DFT results

BeHCO in P-3m1, trigonal by optB86b-vdW => volume of the unit cell (8 atoms) 63.52 Å³, volume per atom 7.940 Å³
Ba2Mg6Ge3 in P-62m by DFT (r2SCAN) => cell volume V 288.6 Å³, number of atoms in the cell 11
AgGaTeSe in I212121 by r2SCAN+rVV10 => unit cell volume (16 atoms) 435.2 Å³, volume per atom 27.20 Å³
Al by DFT (PBE) => unit cell volume 65.90 Å³, number of atoms in the cell 4
MgCd2Se2Te in Cm, monoclinic by HISS => cell volume V (12 atoms) 359.1 Å³
nickel vanadium fluoride NiVF5 in C2/c, monoclinic by PBE+U => volume of the unit cell 367.1 Å³, number of formula units Z 4, volume per atom 13.11 Å³
TeS2 in P-3m1, trigonal by rev-vdW-DF2 => cell volume V 72.96 Å³, number of formula units Z 1
hafnium tantalum tungsten silicide HfTaW2Si2 in Fmm2, orthorhombic by DFT (r2SCAN) => volume of the unit cell (24 atoms) 374.7 Å³, volume per atom 15.61 Å³